First-principles data

crystal & symmetry & theory & result \\
\hline
SnSbTe & P-3m1, no. 164 & DFT (r2SCAN) & unit-cell volume 202.9 Å³; number of formula units Z 2 \\
YRu2SiC & Cmcm, no. 63 & DFT (PBEsol) & unit-cell volume (20 atoms) 293.6 Å³ \\
intermetallic Ni2In3 & P-3m1, no. 164 & hybrid DFT (HSE06) & unit cell volume 87.99 Å³; number of formula units Z 1 \\
CaTa2O4 (calcium tantalum oxide) & Pmm2, no. 25 & DFT (r2SCAN) & cell volume (7 atoms) 86.94 Å³; volume per atom 12.42 Å³ \\
Ag3HgPO4 & C2, no. 5 & HSEsol & unit-cell volume 262.8 Å³; number of formula units Z 2 \\
Zn3S2Te & R3 & DFT (PBEsol) & cell volume (hexagonal axes, 36 atoms) 786.6 Å³ \\
RhNiSi4 (rhodium nickel silicide) & R-3m, no. 166 & OFR2 & volume of the conventional unit cell (hexagonal axes, Z = 3) 251.2 Å³ \\
La2RhCuB2N2 & P-4m2, no. 115 & DFT (PBEsol) & conventional cell volume 107.1 Å³; number of formula units Z 1 \\